DFT results

compound, symmetry, method, result
rhombohedral Hf2RhAl3, R-3m, r2SCAN, cell volume (hexagonal axes) 299.5 Å³; number of atoms in the cell 18; volume per atom 16.64 Å³
hexagonal Co6Pd3C, P6_3/mmc, r2SCAN, cell volume (Z = 2) 243.2 Å³; volume per atom 12.16 Å³
tetragonal CoAu2Ni2, I4mm, PBEsol, cell volume (Z = 2) 131.1 Å³
Ni6PtGa, Fm-3m, r2SCAN, cell volume 368.3 Å³; number of atoms in the cell 32
trigonal Cd2SSe, P3m1, PET-MAD-S 1.6 (machine-learned potential), cell volume 108.1 Å³; number of formula units Z 1
monoclinic Ni4GeSi3, Pm, r2SCAN, cell volume 98.32 Å³; number of formula units Z 1
orthorhombic NiPt2B, Pnma, r2SCAN, cell volume (16 atoms) 195.7 Å³; volume per atom 12.23 Å³
LaCuGe, P-6m2, r2SCAN, cell volume (3 atoms) 66.14 Å³